According to PET-MAD-S 1.6 (machine-learned potential), KAgPtF6 (space group #149) has a frequency of the lowest Γ-point optical mode (negative values denote imaginary frequencies) of 31.24 1/cm.